{"compound": "BaLuO6Br", "space_group": "P312", "method": "MACE-MPA-0 (machine-learned potential)", "remark": "without LO-TO splitting", "maximum zone-center phonon frequency (no LO-TO splitting) [cm⁻¹]": 629}
{"compound": "C16H13Br2ClN2O3", "space_group": "P21", "method": "r2SCAN+rVV10", "mean C Bader volume [Å3]": 9.2, "mean H Bader volume [Å3]": 6.2, "mean O Bader volume [Å3]": 16.4, "mean N Bader volume [Å3]": 14.1, "mean Br Bader volume [Å3]": 34.5, "mean Cl Bader volume [Å3]": 30.8}
{"compound": "Tc2RaO8", "space_group": "C2/m, #12", "method": "r²SCAN", "energy above the convex hull [meV atom⁻¹]": 0.0, "cohesive energy (E_coh) [eV atom⁻¹]": 5.30, "crystallographic density Dx [g/cc]": 4.85, "formation enthalpy with spin-orbit coupling [eV atom⁻¹]": -1.964}
{"compound": "Al2MgO4 spinel", "system": "-1.5% biaxial strain in the (110) plane", "method": "r²SCAN", "average electron effective mass [m_0]": 0.40}
{"compound": "Ba2RhPt3Sb4", "space_group": "P-4m2", "method": "r²SCAN", "Ba 5d partial density of states at the Fermi level per eV per Ba atom": 0.49, "Rh 4d partial density of states at the Fermi level per eV per Rh atom": 1.05, "Pt 5d partial density of states at the Fermi level per eV per Pt atom": 0.38, "Sb 5s partial density of states at the Fermi level per eV per Sb atom": 0.077, "Sb 5p partial density of states at the Fermi level per eV per Sb atom": 0.47}
{"compound": "Na5FrAs2", "space_group": "Immm, #71", "method": "r2SCAN+rVV10 shifted to the HSE06 gap", "computed excess of the optical onset over the energy gap [eV]": 0.11, "absorption threshold for vertical transitions at α = 10 μm⁻¹ [eV]": 1.73, "direct absorption coefficient at 589 nm [per μm]": 19, "theoretical maximum power conversion efficiency of a 0.5 μm thick solar cell from direct absorption [%]": 6.3}
{"compound": "SrAuAl6", "space_group": "P4/mmm", "method": "r²SCAN", "remark": "metallic, and in good metals electrons carry most of the heat", "electron thermal conductivity ke at 300 K (WF law) [W/m-K]": 49, "Pugh ratio (K/G)": 1.72, "P-wave velocity VP [km s⁻¹]": 5.46, "shear wave velocity [km s⁻¹]": 3.12, "Debye sound velocity vD [km s⁻¹]": 3.47, "T_Debye [K]": 378, "lower limit of lattice thermal conductivity [W/m-K]": 0.87}
{"compound": "Ga3RuSr2", "space_group": "P63/mmc, #194", "method": "r²SCAN", "mean Sr Bader volume [Å3]": 18.9, "mean Ru Bader volume [Å3]": 24.4, "mean Ga Bader volume [Å3]": 22.5}
{"compound": "Ga4Rh5Ni", "space_group": "P4/mmm, #123", "method": "r²SCAN", "ΔHf [eV atom⁻¹]": -0.6}
{"compound": "Sr3As2O8", "space_group": "R-3m, #166", "method": "r²SCAN", "bulk elastic modulus [GPa]": 92}
{"compound": "orthorhombic MnTbO3", "method": "r2SCAN+U", "local magnetic moment on Mn excluding 4f moments [Bohr magnetons]": 3.34}
{"compound": "Al3Ag13", "space_group": "Amm2, #38", "method": "r²SCAN", "smallest silver–silver separation d_min [Å]": 2.81, "shortest Ag–Al bond length [Å]": 2.82}
{"compound": "Sr2PbSnSe4", "space_group": "P2/m", "method": "r2SCAN+rVV10", "average electron effective mass [m_0]": 0.26}
{"compound": "largely disordered Tl3Mg on amorphous ZrO2 with 7 O/nm² between them", "method": "r2SCAN with HSE06 band edges", "remark": "a learned potential made the glass; doubtful", "hole Schottky barrier [eV]": 3.157}
{"compound": "Pd(AsF6)2", "space_group": "P-1", "method": "r2SCAN+SOC", "remark": "The undoped crystal's own electrons and holes change the coefficient by 10 μV/K or more up to 10¹⁹ per cm³ at 600 K and up to 10²⁰ at 900 K, and the second set's often at heavier doping and lower temperature too. Those values, of which some even have their sign reversed, hang on the gap, and on giving electrons and holes the same relaxation time. r2SCAN usually makes a gap too narrow. HSE06 gives these bands a gap of 2.97 eV; The holes are so heavy that they may hop rather than move in bands, which the calculation assumes", "thermoelectric power of the undoped crystal at 600 K [μV K⁻¹]": -699, "thermoelectric power of the undoped crystal at 900 K [μV K⁻¹]": -504}
{"compound": "CClN", "space_group": "P4/nmm, #129", "method": "DFT-LDA", "remark": "doubtful", "mh* (harmonic average over directions) [m_0]": 3.600}
{"compound": "Ru3FeV2", "space_group": "P4/mmm, #123", "method": "r²SCAN", "slope of ln(magnetic moment) vs. ln(volume)": 1.87, "K [GPa]": 245}
{"compound": "InSc2S", "space_group": "R3m, #160", "method": "optB86b-vdW", "remark": "doubtful: it includes the strain energy of another functional's geometry", "ΔHf [eV atom⁻¹]": -1.3}
{"compound": "HgCuBa2TlO5", "space_group": "I4mm, #107", "method": "r2SCAN+U", "abs(m_spin) on Cu (SOC) [Bohr magnetons]": 0.48}
{"compound": "RhMn2S4", "space_group": "Imma, #74", "method": "r²SCAN", "average partial charge on manganese by Bader partitioning [e]": 1.28, "average partial charge on rhodium by Bader partitioning [e]": 0.65, "average partial charge on sulfur by Bader partitioning [e]": -0.80}
{"compound": "O-terminated diamond(111) covered by CaSi2", "method": "r²SCAN", "interface energy per unit area [J/m2]": -4.95}
{"compound": "SiSO4", "space_group": "P1", "method": "r2SCAN+rVV10", "cell volume per atom [Å3/atom]": 13}
{"compound": "TiInSe2", "space_group": "P-6m2, #187", "method": "r²SCAN", "magnitude of e²qQ/h at the Ti site [MHz]": 19.8, "Ti NQR frequency ν_NQR (highest line) [MHz]": 4.25, "Vzz(Se) [×10²¹ V/m²]": 3.37, "Se quadrupolar asymmetry parameter ηQ": 0.00}
{"compound": "NaH2N", "space_group": "P-421m, #113", "system": "-1.5% biaxial strain in the (001) plane", "method": "PET-OMat-S+D3(BJ) (machine-learned potential)", "lowest optical phonon frequency at Γ (imaginary shown as negative) [cm⁻¹]": 146.7}